tetragonal PtNi2 (space group I41/amd), (001) facet, film 11.0 angstroms in thickness | HSE06 hybrid DFT | work function: 4.87 eV
bcc hafnium, (100) facet, Hf-terminated, with Hf beneath | r2SCAN meta-GGA | work function: 3.23 eV [lab value: Hf (cubic, Im-3m): work function 3.53 eV (high-temperature phase, wire heated in vacuum, thermionic emission)]